Calculated properties

DFT-r2SCAN run on Nb₁₄InSn (Cmmm) finished: formation energy from the elements = -0.1 eV per atom